Simulation summary

Task: estimate the DFT-r2SCAN result for WFeSi2 [P2_1].
Answer: ρ 9.41 g/cm^3, ΔE vs. competing phases 139 meV atom⁻¹, cohesive energy (E_coh) 5.64 eV atom⁻¹ and total density of states (TDOS) at EF 0.39 per eV per atom

Task: estimate the r²SCAN+rVV10 result for Cd11Zn4HfTe16 [I-42m].
Answer: rigidity modulus 14 GPa and E 39 GPa

Task: estimate the r²SCAN+rVV10 result for Np2I8Br [P1].
Answer: spin splitting between the valence band edges 0.22 eV and energy of the other spin channel's band edge above the conduction band minimum 0.36 eV

Task: estimate the DFT-r2SCAN result for Ti3Sn [Pmmn].
Answer: ρλ along the worst axis 49.2 ×10⁻¹⁶ Ω m²

Task: estimate the DFT-r2SCAN result for TiV5Mo6 [Immm].
Answer: electronic density of states at the Fermi level N(EF) 0.88 per eV per atom

Task: estimate the PET-OMat-S (machine-learned potential) result for Sr2CaSnTe4 [P2/m].
Answer: enthalpy of formation -1.34 eV atom⁻¹

Task: estimate the r²SCAN+U+rVV10 result for TlCuCrCl6 [C2].
Answer: Cu–Cl nearest-neighbor distance 2.30 angstrom, Cr–Cl nearest-neighbor distance 2.32 angstrom and Tl–Cl nearest-neighbor distance 3.09 angstrom

Q: What does DFT-r2SCAN give for a random alloy of Mg0.625Cr0.375O [Fm-3m] (remark: The cell didn't keep the structure that is given, since it was strained by 7%, so its values are those of a distorted form)?
A: The enthalpy of formation is -2.47 eV atom⁻¹.